When HfZr4Cu (space group No. 123) is calculated with PET-MAD-S 1.6 (machine-learned potential), the elastic tensor component C44 is 59.36 GPa, the Poisson's ratio (Hill) is 0.323, the longitudinal wave velocity of the polycrystalline aggregate is 4.074 km s⁻¹, the transverse sound velocity vt of the polycrystalline aggregate is 2.083 km s⁻¹ and the Debye temperature derived from elastic moduli is 251.2 K.

When MnRh4Ge2 (space group R-3m) is calculated with r2SCAN, the ρ × λ (worst axis) is 39.5 ×10⁻¹⁶ Ω m².

We ran r2SCAN on VFe4Sn (space group F-43m) and found that its magnetic moment per atom is 1.44 μB/atom.

We ran HSE06 on O on P's site in In4As3P (space group Pmm2) and found that its donor level (+/0) above Ev is 0.64 eV and its donor level (+/0) below Ec is 0.00 eV.